First-principles data

According to r²SCAN, monoclinic KTlS in P2_1/m (remark: without LO-TO splitting) has a highest-frequency Γ mode without LO–TO splitting of 207 cm⁻¹.
At the r²SCAN level, orthorhombic NbVIrPt in Pmmm shows a D(E_F) of 0.58 per eV per atom.
According to r²SCAN, FeCuZn6 in P4/mmm has a Drude plasma frequency of 4.87 eV, an rms band velocity at the Fermi level of 6.17 ×10⁵ m/s, a ρλ of 14.5 ×10⁻¹⁶ Ω m², a plasma frequency along the direction where it is lowest of 2.94 eV, a max. plasma freq. of 5.59 eV and a best-axis ρλ of 11.6 ×10⁻¹⁶ Ω m².
According to r²SCAN+rVV10 with independent particles and r²SCAN+rVV10's gap, 1T-zirconium(IV) sulfide in P-3m1 (on the r2SCAN+rVV10 structure) has an ion-clamped dielectric constant of 9.11. As measured, it has an electronic permittivity of 9.23 (CdI2 type, in the basal plane, 298 K, infrared reflectance).